DD-r2SCANH with spin-orbit coupling predicts that beta1-K2ThF6 has an excess of the smallest direct bandgap over the fundamental bandgap at the DD-r2SCANH level of 0.12 eV.

DD-r2SCANH with spin-orbit coupling predicts that NaPb2Br5 (space group I4/mcm) has an excess of the smallest direct bandgap over the fundamental bandgap at the DD-r2SCANH level of 0.00 eV.

DD-r2SCANH with spin-orbit coupling gives Li4CuSbO5 (space group C2/m) an excess of the smallest direct bandgap over the fundamental bandgap at the DD-r2SCANH level of 0.73 eV.

DD-r2SCANH with spin-orbit coupling predicts that Rb2AgCl3 (space group Pnma) has an excess of the smallest direct bandgap over the fundamental bandgap at the DD-r2SCANH level of 0.00 eV.

DD-r2SCANH with spin-orbit coupling predicts that CsSi4(SeH)3Se7 (space group R3) has an excess of the smallest direct bandgap over the fundamental bandgap at the DD-r2SCANH level of 0.11 eV.

DD-r2SCANH with spin-orbit coupling gives LaCuS2 (space group P21/c) an excess of the smallest direct bandgap over the fundamental bandgap at the DD-r2SCANH level of 0.00 eV.

DD-r2SCANH with spin-orbit coupling predicts that LiLuZnN2 (space group P3m1) has an excess of the smallest direct bandgap over the fundamental bandgap at the DD-r2SCANH level of 0.00 eV.

DD-r2SCANH with spin-orbit coupling predicts that ZnTiWO6 (space group R3) has an excess of the smallest direct bandgap over the fundamental bandgap at the DD-r2SCANH level of 0.07 eV.

DD-r2SCANH with spin-orbit coupling gives CsRbHfCl6 (space group P3m1) an excess of the smallest direct bandgap over the fundamental bandgap at the DD-r2SCANH level of 0.00 eV.

DD-r2SCANH with spin-orbit coupling predicts that PaPS (space group P21/c) has an excess of the smallest direct bandgap over the fundamental bandgap at the DD-r2SCANH level of 0.03 eV.

DD-r2SCANH with spin-orbit coupling gives RaBiO2Br (space group I41/amd) an excess of the smallest direct bandgap over the fundamental bandgap at the DD-r2SCANH level of 0.00 eV.

DD-r2SCANH with spin-orbit coupling gives Rb2MgBr4 (space group I4/mmm) an excess of the smallest direct bandgap over the fundamental bandgap at the DD-r2SCANH level of 0.17 eV.

DD-r2SCANH with spin-orbit coupling predicts that Na2CdSe2 (space group P2/m) has an excess of the smallest direct bandgap over the fundamental bandgap at the DD-r2SCANH level of 0.00 eV.

DD-r2SCANH with spin-orbit coupling gives Na2CuAs (space group Cmcm) an excess of the smallest direct bandgap over the fundamental bandgap at the DD-r2SCANH level of 0.12 eV.

DD-r2SCANH with spin-orbit coupling gives KHg(CO3)F (space group P-6) an excess of the smallest direct bandgap over the fundamental bandgap at the DD-r2SCANH level of 1.19 eV.

DD-r2SCANH with spin-orbit coupling predicts that Rb2CO3 (dirubidium carbonate) (space group P21/c) has an excess of the smallest direct bandgap over the fundamental bandgap at the DD-r2SCANH level of 0.02 eV.